Calculated properties

When wurtzite BP in P63mc is calculated with PET-MAD-S 1.6 (machine-learned potential), the cell volume V (4 atoms) is 46.87 Å³.

We ran AM05 on trigonal Zn2MgS3 in P31m and found that its cell volume V is 245.8 Å³ and its number of atoms in the cell is 12.

We ran r2SCAN on BaLaPd2P2 in P-3m1 and found that its cell volume V (Z = 1) is 136.7 Å³.

We ran PET-OMAD-S (machine-learned potential) on monoclinic NbLaBa2O6 in C2/m and found that its cell volume V (20 atoms) is 321.7 Å³.

We ran PBE on Sc5In2N7 in R-3m and found that its cell volume V (hexagonal axes, 42 atoms) is 502.2 Å³.

We ran r2SCAN on orthorhombic CoMn3ZrSc in Cmc2_1 and found that its cell volume V is 372.2 Å³ and its number of formula units Z is 4.

We ran r2SCAN+rVV10 on PaCoGeH2 in P-6m2 and found that its cell volume V (Z = 1) is 58.40 Å³.

We ran r2SCAN on rhombohedral Hf3CsN4 in R-3m and found that its cell volume V (hexagonal axes) is 343.4 Å³ and its number of formula units Z is 3.